DFT results

* RhTi5Al6 in No. 123: LDA cell volume 180.7 Å³, number of atoms in the cell 12, volume per atom 15.05 Å³
* CsNa2AlSb2 in No. 72: r2SCAN+rVV10 cell volume 809.5 Å³, number of atoms in the cell 24, volume per atom 33.73 Å³
* V3Ni20B6 in No. 225: PBE cell volume (116 atoms) 1140 Å³
* MgNiAl3 in No. 11: r2SCAN cell volume (10 atoms) 162.2 Å³, volume per atom 16.22 Å³
* 1T-titanium diselenide in No. 164: rev-vdW-DF2 cell volume (Z = 1) 64.19 Å³
* SnSi3 in No. 156: vdW-DF-C09 cell volume 95.22 Å³, number of formula units Z 1
* W in Pm-3n: CHGNet 0.3.0 (machine-learned potential) cell volume (8 atoms) 132.1 Å³
* NdTe5 in No. 62: r2SCAN+D4 cell volume (Z = 4) 849.1 Å³